La$_4$CuSi$_3$ [Pmm2, No. 25] by r2SCAN => calculated E$_{gap}$ 0.00 eV
lanthanum orthochromite [Pm$\bar{3}$m, No. 221] by r2SCAN+U and HSE06 => vibrational frequency with the highest IR intensity 641 cm⁻¹, integrated IR intensity (strongest peak) 2350 km/mol, total infrared absorption intensity 5299 km/mol, highest infrared-active longitudinal optical mode frequency 776 cm⁻¹